{"formula": "TaVNb2O10", "sg": "Cm", "xc": "PBEsol", "cell volume [Å³]": 368.9, "number of formula units Z": 2}
{"formula": "Al₂Bi₃In", "sg": "P3m1", "xc": "PET-MAD-S 1.6 (machine-learned potential)", "cell volume [Å³]": 205.5, "number of atoms in the cell": 6, "volume per atom [Å³]": 34.25}
{"formula": "B₂GeSnV₄", "sg": "P6̄m2", "xc": "HSEsol", "cell volume [Å³]": 100.2, "number of atoms in the cell": 8}
{"formula": "Tl2ThSnS4", "sg": "P2/m", "xc": "PET-MAD-S 1.6 (machine-learned potential)", "cell volume [Å³]": 224.6, "number of formula units Z": 1, "volume per atom [Å³]": 28.07}